Computed values

* SrOs2F11 in I4/mcm: HSE06 theoretical energy band gap 0.63 eV
* Al2WO6 (101) in P4_2/mnm, outermost layer O, subsurface Al, O, O and W: r2SCAN surface formation energy 1.19 J/m2
* HfPtGe in Pnma: r2SCAN solar absorptivity of the opaque material 48 %, daylight transmittance of a 10 nm film 21 %, hyperbolic spectral bandwidth Δ(ħω) 0.00 eV, average imaginary part of the interband relative permittivity (800–2500 nm) 23
* LiGeBO3 in P6_3: HSE06 (remark: without LO-TO splitting) highest optical phonon frequency at Γ 1264 cm^-1
* monoclinic HfO2 in P21/c, C on O's site next to a vacancy of O: PBE0 (remark: C_O–v_O(+6) may not be converged) association energy (C_{O}^{••••} + V_{O}^{••} → (C_{O}–V_{O})^{••••••}, energy cost of separating the pair) -0.63 eV
* PdCu3Ga3 in P6_3/m: r2SCAN electron occupation of the 4p subshell per gallium atom 2.4, mean energy of the filled gallium 4p states measured from the Fermi level -4.30 eV
* Rb2NiS2 in Immm: r2SCAN+rVV10 absolute value of eQV_zz/h at the nickel nucleus 52.1 MHz, maximum nickel nuclear quadrupole resonance (NQR) frequency 26.0 MHz, Vzz at the S nucleus -7.04 ×10²¹ V/m², EFG asymmetry (S) 0.36, absolute value of eQV_zz/h at the sulfur nucleus 11.8 MHz, maximum sulfur nuclear quadrupole resonance (NQR) frequency 6.04 MHz
* Mo3Rh4 in Cmcm: r2SCAN bulk modulus B0 289 GPa
* Pb2ZnHgTe4 in P2/m: r2SCAN shortest Hg–X distance (X in the first shell) 3.051 Å, longest Hg bond length in the first coordination shell 3.067 Å
* Cs2TlPO4 in Imm2: PBEsol mean atomic volume 20.9 Å³ per atom
* ordered TiPdCuIn0.5Ga0.5 in P-4m2: r2SCAN ωp 3.13 eV, square root of the mean-square Fermi velocity 3.51 ×10⁵ m/s, ρλ 18.7 ×10⁻¹⁶ Ω m², ωp,min 2.89 eV, plasma frequency along the direction where it is highest 3.24 eV, ρλ along the most favorable axis 17.5 ×10⁻¹⁶ Ω m²
* NaTiO(AsO4) in P2_1/c: HSE06 theoretical smallest direct band-gap energy Eg,dir 4.87 eV, theoretical SOC-corrected band gap 4.82 eV
* cubic TiPtGe(110) on top of pyrochlore lutetium stannate (110): r2SCAN+rVV10 work of separation 2.09 J/m2, shortest interatomic distance across the interface 1.82 Å, interface dipole 1.04 eV
* BaCa2WN4 in Pmn2_1: r2SCAN (remark: has imaginary modes) largest imaginary phonon frequency -27 cm^-1, maximum phonon frequency 901 cm^-1, highest zone-centre LO frequency 898 cm^-1
* HfNbO4 in P21/c: r2SCAN formation energy -3.21 eV atom⁻¹
* Cu2CoSnSe4 (112) in I-42m, outermost layer 2.5 Se (out of 3 Se), subsurface Se, from the bulk band edges: HSE06 conduction band minimum below the vacuum level 5.22 eV
* α2-Ti3Al(0001) on an α-BaCu2S2(100) substrate: r2SCAN+rVV10 with HSE06 band edges (remark: this method failed a lab check: a barrier's change between two metals on one substrate) n-type Schottky barrier 0.96 eV, p-type Schottky barrier 1.07 eV
* bcc lithium(100) on top of C49 zirconium disilicide (010): r2SCAN+rVV10 shortest interatomic distance across the interface 2.57 Å, contact potential across the interface -2.36 eV
* Mg5Rh4Bi in P4/mmm: r2SCAN average net Bader charge per Mg atom 1.57 e, average net Bader charge per Rh atom -1.77 e, average net Bader charge per Bi atom -0.74 e
* MnSn3 in P-1: r2SCAN modulus of rigidity 17 GPa, Young's modulus E 45 GPa
* Mo3NiRh4 in I4/mmm: r2SCAN average atomic basin volume of molybdenum from Bader analysis 13.2 Å^3, average atomic basin volume of nickel from Bader analysis 11.1 Å^3, average atomic basin volume of rhodium from Bader analysis 15.2 Å^3
* CaBi in P6_3/mmc: r2SCAN highest phonon energy ħω_max 22 meV
* CaSeO3 in P2_1: r2SCAN hole effective mass at 7 degrees from the crystallographic a direction 3.2 m_0, b-axis hole mass mh,b 4.1 m_0, effective hole mass along a direction tilted 7° from the normal to the a–b plane 7.4 m_0
* ordered LiMg0.5Cd0.5 in Fm-3m: HSE06 theoretical energy band gap 0.00 eV